First-principles data

r2SCAN+D3(BJ)-ATM+SOC run on Ti3Ta intermetallic (Imm2), (1 0 0) slab, 5.6 Å thick film (remark: doubtful: it includes the strain energy of another functional's geometry) finished: surface energy = 2.44 J m⁻²
HSEsol run on La6NO5 (C2/m), (0 1 0) slab, 10.9 Å thick film (remark: doubtful: it includes the strain energy of another functional's geometry) finished: surface energy = 1.36 J m⁻²
r²SCAN run on hexagonal Mn3Ga, (30-31) slab finished: surface energy = 1.46 J m⁻²
r²SCAN run on Sc5Co4Pd6Al4Sb (I-4), (3 1 0) slab finished: surface energy = 1.59 J m⁻²
r²SCAN run on Fe8Al2Si (C2/m), (112) surface, ending in Fe8Al2Si over Fe8Al2Si finished: surface energy = 2.13 J m⁻²
r²SCAN run on strontium mercury titanium oxide SrHg3Ti4O12 (Im-3), (1 1 0) slab finished: surface energy = 1.04 J m⁻²
r2SCAN+U+rVV10 run on Cs2Ni5Al2O6(AsO4)2 (P-1), (001) surface finished: surface energy = 0.17 J m⁻²
r2SCAN+rVV10 run on full-Heusler Ba2AuSb, (1 1 1) slab finished: surface energy = 0.58 J m⁻²
r2SCAN+rVV10 run on HgAsP (R3m), (11-20) slab (remark: perhaps lowered by a distortion) finished: surface energy = 0.67 J m⁻²
r²SCAN run on CaZrIr4Al3 intermetallic (P4/mmm), (0 0 1) slab finished: surface energy = 1.21 J m⁻²
r2SCAN+rVV10 run on Ga3AsTe2Se (Cm), (0 1 0) slab finished: surface energy = 0.55 J m⁻²
r²SCAN run on Cu24Al7Sn intermetallic (Fm-3m), (1 0 0) slab finished: surface energy = 1.68 J m⁻²
PBEsol run on LaYPS (R3m), (11-20) surface, 8.1 Å film finished: surface energy = 1.33 J m⁻²
r2SCAN+rVV10+SOC run on hafnium zirconium carbide HfZr2C3 (P-3m1), (10-10) slab, 8.5 Å thick film finished: surface energy = 4.25 J m⁻²
r²SCAN run on sodium molybdenum oxide Na2MoO4 (P-1), (0 1 -1) slab finished: surface energy = 0.40 J m⁻²
HSE06 run on RbMgSbBr6 (P312), (11-20) slab, 3.5 Å thick film (remark: doubtful: the cell's symmetry or starting geometry may have kept it from a lower structure) finished: surface energy = 0.13 J m⁻²
r²SCAN run on Ti5Ru3 (P4/mmm), (104) surface finished: surface energy = 2.50 J m⁻²
r²SCAN run on MgGa (I41/a), (130) surface finished: surface energy = 0.73 J m⁻²
r²SCAN run on barium rhodium oxide Ba4RhO6 (R-3c), (11-20) slab, 2 Ba termination above 2 O finished: surface energy = 0.68 J m⁻²
PET-OMat-S (machine-learned potential) run on neptunium palladium germanide NpPd2Ge2 (I4/mmm), (1 0 0) slab, 4.1 Å thick film finished: surface energy = 1.12 J m⁻²
r²SCAN run on strontium lead nickel oxide Sr3PbNiO6 (R-3c), (21-31) slab (remark: perhaps lowered by a distortion) finished: surface energy = 0.77 J m⁻²
r2SCAN+rVV10 run on RbHf2Ta5Bi intermetallic (P4/nmm), (0 0 1) slab finished: surface energy = 0.16 J m⁻²
r2SCAN+U+rVV10 run on zinc manganese chloride ZnMnCl4 (P2_1/c), (0 0 1) slab finished: surface energy = 0.23 J m⁻²
r²SCAN run on ScTiRu2 intermetallic (Fm-3m), (1 1 0) slab finished: surface energy = 2.35 J m⁻²